{"compound": "Sc3NbN4", "space_group": "P2/c", "method": "r2SCAN", "unit-cell volume (Z = 2) [Å³]": 177.0}
{"compound": "rock-salt magnesium selenide", "method": "PBEsol", "cell volume (8 atoms) [Å³]": 161.7}
{"compound": "L12 Pt3Pd", "method": "r2SCAN", "cell volume V (Z = 1) [Å³]": 60.64}
{"compound": "HfZrN", "space_group": "Cmmm", "method": "SevenNet-l3i5 (machine-learned potential)", "cell volume (Z = 4) [Å³]": 191.6}